Simulation summary

LDA gives MgAlNO (Pmc21) a calculated minimum direct band gap of 3.315 eV. PBEsol predicts that BaPtGa3 (I4mm) (remark: without LO-TO splitting) has a highest Γ-point phonon frequency of 185 cm^-1. r2SCAN gives Ni1 P1 Ta1 (P-6m2, no. 187) (in the unit cell of HfNiP) a basal-plane resistivity scaling figure of merit (ρ_0λ) of 67.10 10⁻¹⁶ Ω m² and a ρλ product along [001] of 55.09 10⁻¹⁶ Ω m². r2SCAN+rVV10 gives Ba2PdBi5 (I4mm) a L* value of 81, an a* of -1, a yellowness (b*) of 8 and a metric chroma C*_ab of 8. r2SCAN+rVV10 shifted to the HSE06 gap predicts that K2HfSe3 (C2/m) has an energy at which direct absorption first reaches 1 per micrometre of 3.09 eV, a calculated absorption threshold measured from the band-gap energy of 0.26 eV, an energy at which direct absorption first reaches 10 per micrometre of 3.16 eV, an absorption coefficient at 589 nm from direct transitions of 0.00 per μm and a theoretical maximum power conversion efficiency of a 0.5 μm thick solar cell from direct absorption of 3.3 %. HSE06 gives Ba2 Ga1 K1 O4 (Pnma, no. 62) a calculated bandgap of 5.0 eV. HSE06+BSE predicts that LuOF (lutetium oxyfluoride) (Pnma, no. 62) (in the unit cell of ScOF) (remark: doubtful) has a lowest direct exciton binding energy of 1.232 eV, an optical gap (lowest bright exciton) of 6.534 eV and a refractive index at 589 nm including excitonic effects of 1.898. r2SCAN+rVV10 gives Na2Sn(OH)6 (sodium stannate trihydrate) (R-3, no. 148) an electric field gradient V_zz at O of 11.9 ×10²¹ V/m², an asymmetry parameter of the electric field gradient at O of 0.79, a modulus of the oxygen nuclear quadrupole coupling e²Qq/h of 7.37 MHz, an O NQR frequency ν_NQR (highest line) of 2.02 MHz, an electric field gradient V_zz at H of 4.26 ×10²¹ V/m² and an asymmetry parameter of the electric field gradient at H of 0.07. r2SCAN predicts that Cu1 S3 Sr1 Y1 (Pnma, no. 62) (T = 600 K) has a cubic-to-harmonic force ratio in percent at classical thermal displacements of 29, a four-phonon percentage of the total scattering rate of heat-carrying phonons of 17 and a 100 × κ_C/(κ_P + κ_C) of 19. HSE06 gives Au1 C4 Cu1 Rb2 (Pmmm, no. 47) a highest zone-center phonon frequency of the computed cell of 2081 cm^-1 and an enthalpy of mixing ΔH_mix from the P42/mmc end members RbCuC2 and RbAuC2 of 0.220 meV atom⁻¹. r2SCAN gives Ge3 Hf3 Ni2 (Cmcm, no. 63) a spectral reflectance R(λ) at 450 nm of 43 %, a spectral reflectance R(λ) at 550 nm of 47 %, a spectral reflectance R(λ) at 633 nm of 49 % and a spectral reflectance R(λ) at 650 nm of 49 %. r2SCAN predicts that B3 In1 N4 (P-43m, no. 215) (12 GPa) has a frequency of the lowest Γ-point optical mode (negative values denote imaginary frequencies) of 281.2 cm^-1, an average lattice thermal conductivity at 300 K of 19.93 W/(m K) and an orientation-averaged phonon thermal conductivity at 300 K for isotopically pure material of 20.12 W/(m K).